1. ScMn₂Ba₄SbO₁₀F (I4₁md, #109): r2SCAN volume of the conventional unit cell (76 atoms) 1091 Å³
2. Ga₅RhFe₄ (P4/mmm, #123): PBEsol volume of the unit cell 119.7 Å³, number of atoms in the cell 10
3. Co₂ZrEr (P4/mmm, #123): HSE06 conventional cell volume (4 atoms) 72.40 Å³
4. Ga₂AgAu₂Lu (P-3m1, #164): AM05 unit cell volume 107.3 Å³, number of formula units Z 1, volume per atom 17.88 Å³
5. Au₅CuAs₂ (I4/mmm, #139): PBEsol unit-cell volume 441.3 Å³, number of atoms in the cell 16
6. Co5Pd8S14 (C222): r2SCAN cell volume V 1002 Å³, number of atoms in the cell 54
7. AlPtCoMn (F-43m, #216): SevenNet-l3i5 (machine-learned potential) cell volume V (16 atoms) 213.5 Å³
8. CoPdNiSi6 (Imm2): optB88-vdW cell volume V 260.5 Å³, number of atoms in the cell 18, volume per atom 14.47 Å³
9. Ga2Sn2S5 (Pna21): vdW-DF-cx cell volume 825.1 Å³, number of atoms in the cell 36, volume per atom 22.92 Å³
10. BiPb₆Ca₃Sb₂ (C2/m, #12): PET-OMat-S (machine-learned potential) unit cell volume 729.6 Å³, number of formula units Z 2, volume per atom 30.40 Å³
11. Sn₂SbCl (R-3m, #166): MACE-MPA-0 (machine-learned potential) cell volume (hexagonal axes, Z = 3) 367.2 Å³
12. PbSi₅CGe₅ (P3m1, #156): MS0 cell volume V (12 atoms) 247.7 Å³
13. Cd₂SSe (P4/nmm, #129): rev-vdW-DF2 volume of the unit cell 174.5 Å³, number of atoms in the cell 8
14. Sn₂CuSr (Cmcm, #63): r2SCAN+rVV10 cell volume V (Z = 4) 400.8 Å³, volume per atom 25.05 Å³
15. Ni₂YP₂C (I4/mmm, #139): PET-OMat-S (machine-learned potential) cell volume 161.7 Å³, number of atoms in the cell 12
16. YB₂C (Pbam, #55): PBEsol conventional cell volume 168.0 Å³, number of atoms in the cell 16
17. Al₅Cr (R-3c, #167): PET-OMat-S (machine-learned potential) unit cell volume (hexagonal axes, 36 atoms) 534.7 Å³, volume per atom 14.85 Å³
18. manganese(II) tetrafluoroborate (Mn(BF₄)₂) (C2/m, #12): r2SCAN+U+rVV10 conventional cell volume (Z = 2) 243.5 Å³
19. NiPaAs (P-6m2, #187): r2SCAN unit cell volume (Z = 1) 54.03 Å³, volume per atom 18.01 Å³
20. In2GeTe4 (I-4): r2SCAN+rVV10 unit cell volume (14 atoms) 506.0 Å³
21. Au₂Ni₄Si₇ (C2/m, #12): r2SCAN+rVV10 volume of the unit cell 355.4 Å³, number of atoms in the cell 26
22. Cd2SeTe (P3m1): vdW-DF3-opt2 unit-cell volume 128.5 Å³, number of atoms in the cell 4
23. Ru₂SmEu₂Ge₂ (Pbcm, #57): PBE+U unit cell volume (Z = 4) 645.4 Å³
24. ZrHfCd₂O₆ (R3, #146): PBEsol volume of the unit cell (hexagonal axes) 382.8 Å³, number of formula units Z 3
25. In₄P₃As (Cm, #8): rSCAN unit cell volume (16 atoms) 421.5 Å³
26. NiCo₅Al₂ (I4/mmm, #139): LDA volume of the conventional unit cell 169.1 Å³, number of atoms in the cell 16, volume per atom 10.57 Å³
27. Co₃YB₂ (P6/mmm, #191): HSE06 volume of the conventional unit cell 63.05 Å³, number of atoms in the cell 6
28. Ba₄KSb₃O (I4/mcm, #140): PBE conventional cell volume (Z = 4) 1335 Å³
29. Ge₅C₃ (Amm2, #38): PBE unit cell volume 244.9 Å³, number of formula units Z 2, volume per atom 15.31 Å³
30. Al₂AsSb (R3m, #160): PBE+D2 unit-cell volume (hexagonal axes) 305.6 Å³, number of atoms in the cell 12
31. SnSc₄GeN₂ (P-6m2, #187): r2SCAN unit cell volume 129.1 Å³, number of formula units Z 1
32. Y2MgRuO6 (P21/m): r2SCAN conventional cell volume 241.8 Å³, number of atoms in the cell 20